{"formula": "tetragonal TbEr(PO4)2", "sg": "I-4m2", "xc": "r2SCAN shifted to the HSE06 gap", "refractive index at 589 nm (across c)": 1.72, "refractive index at 589 nm (along c)": 1.80}
{"formula": "Li3Sc2VO6", "sg": "P-1", "xc": "r2SCAN+U shifted to the HSE06 gap", "refractive index at 589 nm (at 32° from b)": 1.88, "refractive index at 589 nm (at 31° from a)": 2.01, "refractive index at 589 nm (at 59° from b)": 2.04}